Computed values

Mg3Pd7 (C2/m, monoclinic) | r2SCAN meta-GGA | average Bader volume of Mg: 5.4 Å³ | average Bader volume of Pd: 19.5 Å³
LaFeSi (P4/nmm) | r2SCAN meta-GGA | average Bader volume of La: 25.3 Å³ | average Bader volume of Fe: 13.7 Å³ | average Bader volume of Si: 23.0 Å³
Ca4Ag2Au5 (P2/m) | r2SCAN meta-GGA | average Bader volume of Ca: 13.9 Å³ | average Bader volume of Ag: 26.0 Å³ | average Bader volume of Au: 29.7 Å³
NiRh6Ga (C2/m, monoclinic) | r2SCAN meta-GGA | average Bader volume of Ni: 10.4 Å³ | average Bader volume of Rh: 14.4 Å³ | average Bader volume of Ga: 10.7 Å³
Ti2CrIr2CuAl2 (P-4m2, tetragonal) | r2SCAN meta-GGA | average Bader volume of Ti: 9.2 Å³ | average Bader volume of Cr: 12.9 Å³ | average Bader volume of Ir: 27.1 Å³ | average Bader volume of Cu: 13.8 Å³ | average Bader volume of Al: 6.3 Å³
barium aluminosilicate (BaAl2Si2O8) (P-3, trigonal) | r2SCAN meta-GGA | average Bader volume of Ba: 25.6 Å³ | average Bader volume of Al: 3.5 Å³ | average Bader volume of Si: 2.8 Å³ | average Bader volume of O: 18.0 Å³
Sr3CaMnTi3O12 (Pma2, orthorhombic) | r2SCAN+U | average Bader volume of Sr: 15.0 Å³ | average Bader volume of Ca: 11.9 Å³ | average Bader volume of Mn: 6.6 Å³ | average Bader volume of Ti: 6.6 Å³ | average Bader volume of O: 12.3 Å³
TlCrS2 (P21/m, monoclinic) | r2SCAN meta-GGA | average Bader volume of Tl: 28.8 Å³ | average Bader volume of Cr: 9.7 Å³ | average Bader volume of S: 23.8 Å³
YZr2Co9 (R-3m) | r2SCAN meta-GGA | average Bader volume of Y: 13.9 Å³ | average Bader volume of Zr: 13.9 Å³ | average Bader volume of Co: 13.7 Å³
BiMgCo3O8 (R-3m, rhombohedral) | r2SCAN+U | average Bader volume of Bi: 14.8 Å³ | average Bader volume of Mg: 4.5 Å³ | average Bader volume of Co: 7.1 Å³ | average Bader volume of O: 13.1 Å³
La5Tc2O12 (C2/m) | r2SCAN meta-GGA | average Bader volume of La: 18.9 Å³ | average Bader volume of Tc: 10.1 Å³ | average Bader volume of O: 14.5 Å³
Mg14MnZn (Amm2, orthorhombic) | r2SCAN meta-GGA | average Bader volume of Mg: 13.3 Å³ | average Bader volume of Mn: 51.9 Å³ | average Bader volume of Zn: 43.7 Å³
MnPd8Te2 (C2/m, monoclinic) | r2SCAN meta-GGA | average Bader volume of Mn: 11.3 Å³ | average Bader volume of Pd: 16.6 Å³ | average Bader volume of Te: 20.4 Å³
Zn2Ga12Al5 (C2/m, monoclinic) | r2SCAN meta-GGA | average Bader volume of Zn: 15.7 Å³ | average Bader volume of Ga: 19.2 Å³ | average Bader volume of Al: 14.5 Å³
Ca8Bi5At (I-4) | r2SCAN+rVV10 | average Bader volume of Ca: 16.0 Å³ | average Bader volume of Bi: 54.3 Å³ | average Bader volume of At: 50.8 Å³
Sc2PdS (Cmcm) | r2SCAN meta-GGA | average Bader volume of Sc: 11.1 Å³ | average Bader volume of Pd: 26.5 Å³ | average Bader volume of S: 24.8 Å³
C3H7N11O2 (Cc, monoclinic) | r2SCAN+rVV10 | average Bader volume of C: 5.1 Å³ | average Bader volume of H: 2.7 Å³ | average Bader volume of O: 15.9 Å³ | average Bader volume of N: 12.8 Å³
LaYAu3 (Cmcm, orthorhombic) | r2SCAN meta-GGA | average Bader volume of La: 22.1 Å³ | average Bader volume of Y: 15.8 Å³ | average Bader volume of Au: 27.9 Å³
Ca2CuFeO3S (P4/nmm, tetragonal) | r2SCAN meta-GGA | average Bader volume of Ca: 12.1 Å³ | average Bader volume of Cu: 12.3 Å³ | average Bader volume of Fe: 7.8 Å³ | average Bader volume of O: 13.6 Å³ | average Bader volume of S: 22.7 Å³
SrPd2In2 (P4/nmm) | r2SCAN meta-GGA | average Bader volume of Sr: 20.1 Å³ | average Bader volume of Pd: 25.7 Å³ | average Bader volume of In: 23.0 Å³
Na2Mg2O3 (P21/c, monoclinic) | r2SCAN meta-GGA | average Bader volume of Na: 9.0 Å³ | average Bader volume of Mg: 5.1 Å³ | average Bader volume of O: 20.6 Å³
K2NaCu2Br6 (C2/m) | r2SCAN+U+rVV10 | average Bader volume of K: 23.3 Å³ | average Bader volume of Na: 9.4 Å³ | average Bader volume of Cu: 16.2 Å³ | average Bader volume of Br: 40.2 Å³
Sc2Zr3In3 (Pmmm, orthorhombic) | r2SCAN meta-GGA | average Bader volume of Sc: 13.2 Å³ | average Bader volume of Zr: 21.9 Å³ | average Bader volume of In: 28.9 Å³
Y4BiPTe2 (P2/m, monoclinic) | r2SCAN+rVV10 | average Bader volume of Y: 16.7 Å³ | average Bader volume of Bi: 41.3 Å³ | average Bader volume of P: 33.3 Å³ | average Bader volume of Te: 41.2 Å³
Ba2Ge5Si3O18 (P-6) | r2SCAN meta-GGA | average Bader volume of Ba: 26.1 Å³ | average Bader volume of Ge: 7.0 Å³ | average Bader volume of Si: 2.8 Å³ | average Bader volume of O: 15.4 Å³
Li2PbOsCl8 (P-1, triclinic) | r2SCAN+rVV10 | average Bader volume of Li: 3.8 Å³ | average Bader volume of Pb: 24.6 Å³ | average Bader volume of Os: 13.8 Å³ | average Bader volume of Cl: 30.1 Å³
NbRuB (P-62m, hexagonal) | r2SCAN meta-GGA | average Bader volume of Nb: 12.0 Å³ | average Bader volume of Ru: 14.9 Å³ | average Bader volume of B: 9.8 Å³
Ni2Pt8Zn (C2/m, monoclinic) | r2SCAN meta-GGA | average Bader volume of Ni: 10.0 Å³ | average Bader volume of Pt: 16.1 Å³ | average Bader volume of Zn: 9.8 Å³
BaAuI6 (P-1, triclinic) | r2SCAN+rVV10 | average Bader volume of Ba: 28.7 Å³ | average Bader volume of Au: 27.0 Å³ | average Bader volume of I: 44.3 Å³
Y5Co2Sn (I4/mcm) | r2SCAN meta-GGA | average Bader volume of Y: 19.8 Å³ | average Bader volume of Co: 28.7 Å³ | average Bader volume of Sn: 46.0 Å³
C12H10Cl2N2 (P21/c, monoclinic) | r2SCAN+rVV10 | average Bader volume of C: 9.7 Å³ | average Bader volume of H: 6.0 Å³ | average Bader volume of N: 15.6 Å³ | average Bader volume of Cl: 29.4 Å³
HfCoCuIn (F-43m) | r2SCAN meta-GGA | average Bader volume of Hf: 14.2 Å³ | average Bader volume of Co: 15.8 Å³ | average Bader volume of Cu: 15.1 Å³ | average Bader volume of In: 17.9 Å³